Simulation summary

| Compound | Symmetry | Functional | Remark | Energy released on O2 uptake [eV per molecule] |
|---|---|---|---|---|
| As2 Rb4 S5 | Cm | r2SCANh | the crystal is unstable | 5.67 |